r2SCAN gives ZrVCo [Imma] a conventional cell volume of 179.2 Å³ and a number of atoms in the cell of 12.
PBEsol gives TaCo<sub>4</sub>Cu [F-43m, #216] a conventional cell volume (24 atoms) of 276.0 Å³.
LDA gives Li2CuO2 [Immm] a conventional cell volume of 92.87 Å³ and a number of atoms in the cell of 10.
PET-OMat-S (machine-learned potential) gives RuSTe [Cm, #8] a conventional cell volume of 369.6 Å³, a number of formula units Z of 6 and a volume per atom of 20.53 Å³.